triclinic Au1 Nb1 V1 (No. 2) by r2SCAN → unit cell volume 98.22 Å³, number of atoms in the cell 6
rhombohedral Ba3 Mo1 O6 (No. 148) by r2SCAN → unit cell volume (hexagonal axes) 1103 Å³, number of formula units Z 6, volume per atom 18.38 Å³
triclinic Mo1 Na1 O6 Si2 (No. 2) by r2SCAN → unit cell volume (Z = 2) 220.0 Å³
half-Heusler TiCoSb by PBEsol → unit cell volume 196.9 Å³, number of formula units Z 4, volume per atom 16.41 Å³
tetragonal Cu2 Hf1 Ir1 (No. 123) by PET-OMAD-S (machine-learned potential) → unit cell volume (4 atoms) 56.95 Å³, volume per atom 14.24 Å³
tetragonal Br5 Cl1 Cs2 Ru1 (No. 107) by r2SCAN → unit cell volume (Z = 2) 619.3 Å³
orthorhombic Ba1 O6 Pb1 Sn2 (No. 38) by PBE → unit cell volume (Z = 2) 289.2 Å³
cubic Pd4 Sn4 Ti3 Zr1 (No. 215) by MACE-MPA-0 (machine-learned potential) → unit cell volume 244.7 Å³, number of formula units Z 1
tetragonal Al1 Sc1 Zr2 (No. 139) by r2SCAN → unit cell volume (Z = 2) 169.3 Å³
TmCo9In2 (P63/mmc) by PBE → unit cell volume (24 atoms) 331.0 Å³, volume per atom 13.79 Å³
cubic Ni21 P6 Sn2 (No. 225) by r2SCAN → unit cell volume (Z = 4) 1333 Å³, volume per atom 11.49 Å³
cubic Ag4 Bi1 In1 (No. 216) by WC → unit cell volume (Z = 4) 485.5 Å³, volume per atom 20.23 Å³
rhombohedral Br6 Ca1 Cd1 In1 Na1 (No. 146) by r²SCAN+rVV10 → unit cell volume (hexagonal axes) 937.3 Å³, number of atoms in the cell 30
NiIrCu (P4/nmm) by r2SCAN → unit cell volume (Z = 2) 73.02 Å³
tetragonal Hg2 Se1 Te2 Zn1 (No. 119) by SevenNet-l3i5 (machine-learned potential) → unit cell volume (12 atoms) 387.5 Å³, volume per atom 32.29 Å³
Ti4GeSb2 (I4/mcm) by r2SCAN → unit cell volume (Z = 4) 532.6 Å³, volume per atom 19.02 Å³